Computed values

RhPdCuIn [F-43m]
functional: DFT (r2SCAN)
remark: metallic, and in good metals electrons carry most of the heat
bulk-to-shear modulus ratio: 2.92
longitudinal acoustic velocity: 4.81 km/s
transverse speed of sound: 2.33 km/s
Debye-averaged speed of sound: 2.62 km/s
T_Debye: 317 K
minimum phonon thermal conductivity: 0.87 W/(m K)

Au₅ZrMg₄ [No. 123]
functional: DFT (r2SCAN)
remark: metallic, and in good metals electrons carry most of the heat
bulk-to-shear modulus ratio: 2.65
longitudinal acoustic velocity: 3.70 km/s
transverse speed of sound: 1.85 km/s
Debye-averaged speed of sound: 2.08 km/s
T_Debye: 236 K
minimum phonon thermal conductivity: 0.60 W/(m K)